When tetragonal ZrAuGe2 (zirconium gold germanide) (No. 129) is calculated with OFR2, the unit cell volume is 142.3 Å³ and the number of formula units Z is 2.
When tetragonal intermetallic LaAu2Sn2 (No. 129) is calculated with r²SCAN, the unit cell volume is 245.3 Å³, the number of formula units Z is 2 and the volume per atom is 24.53 Å³.
We ran LDA on Hg2Cd2SeSTe2 (Pmm2) and found that its unit cell volume (16 atoms) is 473.3 Å³.
We ran PBEsol on cubic Ba2IrPtO6 (barium iridium platinum oxide) (No. 225) and found that its unit cell volume (Z = 4) is 529.3 Å³.
We ran PBEsol on orthorhombic intermetallic IrCu2Al4 (No. 65) and found that its unit cell volume is 200.0 Å³ and its number of formula units Z is 2.
When double perovskite Ba2NbO6Sc is calculated with PBEsol, the unit cell volume is 549.8 Å³ and the number of formula units Z is 4.
When NaMn3(CO3)4 (R32) is calculated with r2SCAN+U, the unit cell volume (hexagonal axes) is 641.4 Å³, the number of atoms in the cell is 60 and the volume per atom is 10.69 Å³.
When monoclinic Au2LiNaPb2Te4 (No. 3) is calculated with HSE06, the unit cell volume is 311.7 Å³ and the number of formula units Z is 1.
We ran r²SCAN on Al5P2As2Sb (R3m) and found that its unit cell volume (hexagonal axes) is 693.5 Å³ and its number of formula units Z is 3.
When tetragonal intermetallic Mg4IrCu (No. 97) is calculated with r2SCAN-L, the unit cell volume (Z = 2) is 215.0 Å³ and the volume per atom is 17.91 Å³.
When InB5P6 (Cm) is calculated with PET-OMat-S (machine-learned potential), the unit cell volume is 331.0 Å³, the number of atoms in the cell is 24 and the volume per atom is 13.79 Å³.
We ran HSE06 on TiVF6 (P312) and found that its unit cell volume is 101.3 Å³, its number of formula units Z is 1 and its volume per atom is 12.66 Å³.
When orthorhombic NaBaFe4As4 (sodium barium iron arsenide) (No. 65) is calculated with r²SCAN, the unit cell volume (Z = 2) is 413.0 Å³.
We ran r²SCAN on SnPbGe7Si (Cm) and found that its unit cell volume (20 atoms) is 504.7 Å³.
We ran r²SCAN on Na10YSb9Te20 (C2/c) and found that its unit cell volume is 5054 Å³, its number of atoms in the cell is 160 and its volume per atom is 31.59 Å³.
When orthorhombic intermetallic Pt3Cd3Zn2 (No. 25) is calculated with PBEsol, the unit cell volume is 129.2 Å³, the number of atoms in the cell is 8 and the volume per atom is 16.15 Å³.
When trigonal Co6N (cobalt nitride) (No. 162) is calculated with r2SCAN-L, the unit cell volume is 71.40 Å³, the number of formula units Z is 1 and the volume per atom is 10.20 Å³.
When rhombohedral Al13C2 (aluminum carbide) (No. 166) is calculated with SCAN+rVV10, the unit cell volume (hexagonal axes, Z = 3) is 919.1 Å³ and the volume per atom is 20.43 Å³.
When tetragonal FeRuAg2O8 (iron ruthenium silver oxide) (No. 82) is calculated with r²SCAN, the unit cell volume is 292.8 Å³ and the number of atoms in the cell is 24.
When alpha-MoNiO4 is calculated with r2SCAN+U, the unit cell volume is 590.4 Å³ and the number of atoms in the cell is 48.
When orthorhombic intermetallic Ti5Mo (No. 65) is calculated with HISS, the unit cell volume is 201.7 Å³ and the number of formula units Z is 2.
We ran MACE-MPA-0 (machine-learned potential) on orthorhombic TaMo4N5 (tantalum molybdenum nitride) (No. 38) and found that its unit cell volume (Z = 2) is 202.8 Å³.
When cubic intermetallic Na3AuIn2 (No. 227) is calculated with r²SCAN, the unit cell volume is 2467 Å³ and the number of formula units Z is 16.
We ran r²SCAN on tetragonal intermetallic SrAg2Ga2 (No. 139) and found that its unit cell volume is 218.8 Å³ and its number of atoms in the cell is 10.